Simulation summary

Crystal; Space group; System; lab value; Functional; Remark; Result
HgZn3O4; Pmn21; electrons; -; HSE06 + SOC; -; "Seebeck coefficient S at T = 600 K and doping concentration 1e+18 cm⁻³ -373 μV K⁻¹; Seebeck coefficient S at T = 600 K and doping concentration 1e+19 cm⁻³ -187 μV K⁻¹; Seebeck coefficient S at T = 600 K and doping concentration 1e+20 cm⁻³ -62 μV K⁻¹"
wurtz-stannite AgCd2GaSe4; #31; (010) surface, outermost layer Cd2Se2, subsurface GaSe, from the bulk band edges; -; HSE06; -; surface electron affinity χ 4.8 eV
wilkmanite (Ni3Se4); #12; -; -; r²SCAN; -; "Curie temperature 300 K; T_ord (mean field) 374 K; magnon bandwidth 346 meV"
Rb2Cr2US6; #12; -; -; r²SCAN+rVV10; -; "elastic shear modulus 22.6 GPa; Young's modulus 58.1 GPa; Poisson ratio (ν) 0.29; ρ 4.31 g/cm^3; bulk modulus B 44.6 GPa; universal anisotropy factor AU 1.2"
Zr4In2AlGa; #65; +2% biaxial strain parallel to (001); -; r²SCAN; -; "maximum distance from Zr to its first-shell neighbors 3.147 angstrom; ε⊥ (normal to the (001) plane) -1.159 %"
Al3.75Co0.25C3; #166; random substitutional alloy; -; HSE06; -; theoretical band gap Eg 0.9 eV
trirutile LiFe2F6; #102; -; -; r²SCAN+U; -; magnetic moment 0.0 μ_B/atom
SrCuSb; P63/mmc; -; -; HSE06 + SOC; -; "intrinsic thermopower at 300 K with a scattering rate proportional to the density of states 359 μV K⁻¹; intrinsic thermopower at 600 K with a scattering rate proportional to the density of states 176 μV K⁻¹; intrinsic thermopower at 900 K with a scattering rate proportional to the density of states 120 μV K⁻¹"
Ru2W3CN4; #156; lattice parameters set to Ti2W3CN4 values; -; r²SCAN; -; electronic DOS in a window of about ±0.2 eV centered on the Fermi energy 0.440 states/eV per atom
CrReFeAl; Pmmm; -; -; GGA-PBEsol; -; volume 12 Å³/atom
Tl2SrO4; Pnma; -; -; r²SCAN; -; electron band mass 0.19 m_e
LaPd2Al2; P4/nmm; -; -; r²SCAN; -; "ħω_p,a 4.9 eV; plasma energy along the c axis 2.7 eV"
Mg2Pb3Se4Te; Imm2; -; -; HSE06; -; enthalpy of formation -0.7 eV per atom
Cu2InAlSe2S2; #5; n-type carriers; -; r²SCAN + SOC; The undoped crystal's own electrons and holes change the coefficient by 10 μV/K or more up to 10¹⁸ per cm³ at 900 K, and the second set's often at heavier doping and lower temperature too. Those values hang on the gap, and on giving electrons and holes the same relaxation time. r2SCAN usually makes a gap too narrow. HSE06 gives these bands a gap of 1.71 eV; "maximum PF/τ at 300 K 1.5 ×10¹⁰ W/(m K² s); maximum PF/τ at 600 K 4.1 ×10¹⁰ W/(m K² s); maximum PF/τ at 900 K 8.1 ×10¹⁰ W/(m K² s)"
CsEuBr3; Pnma; -; -; r²SCAN+rVV10; -; magnetic moment 1.4 μ_B/atom
Y2S2BrI; Pmm2; on the lattice of Sc2S2BrI; -; rVV10; -; minimum optical phonon frequency ω_min at the Γ point (imaginary modes negative) 35.09 cm^-1
HfO2; #205; lattice parameters set to PtO2 values; unstrained HfO2 (phase not stated): refractive index = 1.95 (infrared); MS2; -; "energy at which optical absorption first reaches 10 per micrometre 5.414 eV; power reflection coefficient at 589 nm 15.59 %; refractive index at 589 nm 2.305; Im(ñ) at 589 nm 0.000; refractive index at 193 nm 3.097; Im(ñ) at 193 nm 1.368"
Ta4Ir5Ga; #47; -; -; r²SCAN; -; Fermi-level DOS including spin-orbit effects 0.67 per eV per atom
InGaZnO4 glass; -; Zn_i, arithmetic mean over sites; -; HSE06; "this method failed its lab check; a learned potential made the glass; only 1 of 6 sites gave a value"; "(2+/0) thermodynamic transition level above the valence band edge 3.00 eV; (2+/0) thermodynamic transition level below the conduction band edge -0.21 eV"
Sr8N4S; #216; -; -; r²SCAN+rVV10; -; number of electrons outside the atoms per formula unit 0.76
ScPdAg2; #59; -; -; r²SCAN; -; volume 17 Å³/atom
Mg4Ti3VN8; #166; -; -; r²SCAN; -; magnetic moment 0.0 μ_B/atom
double perovskite Nd2CoMnO6; -; -; -; r²SCAN+U; -; "energy separation between the spin-up and spin-down valence band maxima 0.04 eV; opposite-spin conduction band edge above the CBM 0.90 eV"
Y2Pd2O5; #84; -; -; DD-RSH-CAM+SOC; -; theoretical band gap Eg 4.0 eV